Calculated properties

Cs₅IF₄ [C2/m] by r2SCAN+rVV10 -> effective mass of electrons 0.47 m0
Sr-Pd-Au compound Sr₃Pd₃Au [C2/m] by r2SCAN -> intraband plasma frequency 2.65 eV, √⟨v_F²⟩ 4.86 ×10⁵ m/s, figure of merit ρ0λ 36.8 ×10⁻¹⁶ Ω m², ħω_p,min 2.21 eV, largest intraband plasma frequency 3.28 eV, figure of merit ρλ along the optimal transport axis 26.5 ×10⁻¹⁶ Ω m²
Rb₂TeSe₂ [Cmc2₁] by r2SCAN+rVV10 and r2SCAN -> elastic constant C44 10.6 GPa, elastic constant C55 14.3 GPa, elastic constant C66 8.7 GPa
Sr-Ca-Rh compound SrCa₆Rh [C2/c] by r2SCAN -> ρλ along the worst axis 38.3 ×10⁻¹⁶ Ω m²
Ag₃SbO₄ [P4₁22], p-type carriers by HSE06 + spin-orbit coupling -> S at carrier concentration 1e+18 cm⁻³ and T = 900 K 300 μV/K, S at carrier concentration 1e+19 cm⁻³ and T = 900 K 562 μV/K, S at carrier concentration 1e+20 cm⁻³ and T = 900 K 371 μV/K, S at carrier concentration 1e+21 cm⁻³ and T = 900 K 175 μV/K
a-Si₀.₆₂Mg₀.₁₇Ba₀.₁₁Al₀.₁OxNy (N/(N+O) = 0.2) by r2SCAN+rVV10 (remark: a learned potential made the glass) -> harmonic heat capacity at 500 K 0.808 J g⁻¹ K⁻¹, harmonic heat capacity at 600 K 0.855 J g⁻¹ K⁻¹
yttrium iron boride Y₅Fe₂B₆ [R-3m] by r2SCAN -> formation enthalpy -0.44 eV/atom
orthorhombic Ir₂Si(010)/triclinic HfZrO₄(001) [baddeleyite (001)] Schottky contact by r2SCAN+rVV10 with HSE06 band edges (remark: this method failed a lab check: a barrier's change between two metals on one substrate) -> n-SBH 1.49 eV, p-SBH 3.88 eV
Cmc21 WP2(111) on P-3m1 TiS2(0001) by r2SCAN+rVV10 -> shortest interfacial contact distance 2.15 Å, interface dipole -1.30 eV
Mn-Fe-Al compound MnFe₃Al₄ [P4/mmm] by r2SCAN -> formation enthalpy -0.26 eV/atom
Ca2MnNpO6 [R-3] by HSE06 -> largest absolute integrated magnetization in any Mn atomic sphere 4.11 Bohr magnetons, largest absolute integrated magnetization in any Np atomic sphere 1.30 Bohr magnetons
aluminum bismuth vanadium oxide AlBiV₂O₈ [P-1] by PET-MAD-S 1.6+D3(BJ) (machine-learned potential) -> incompressibility 92 GPa
Zr-Ti-Ta compound ZrTi₂Ta [P4/mmm] by r2SCAN -> width of the photon-energy range with hyperbolic dispersion 0.00 eV, ⟨ε2^inter⟩ (800–2500 nm) 46
Nb-Ni compound Nb₃Ni [Pm-3n] by PBEsol -> near-Fermi-level density of states (DOS, window half-width ≈ 0.2 eV) 1.141 states/eV per atom, Voigt–Reuss–Hill shear modulus 84.69 GPa, aggregate Young's modulus Y (VRH) 222.3 GPa, elastic constant C11 373.5 GPa, elastic constant C12 109.5 GPa, elastic constant C44 62.45 GPa
Mg-Ag-Sn compound MgAg₆Sn [P4/mmm] by r2SCAN, for the best-conducting or the mean polarisation -> energy of the lowest-lying plasmon mode for the most conducting or the mean polarization 8.53 eV
TiGe2O6 [P-31m] by r2SCAN -> wavenumber of the lowest-lying optical phonon at the Brillouin zone centre (negative if imaginary) 165.1 1/cm, average high-frequency dielectric constant 5.313, polarization-averaged long-wavelength refractive index 2.305, linear birefringence (e-ray index minus o-ray index) 0.083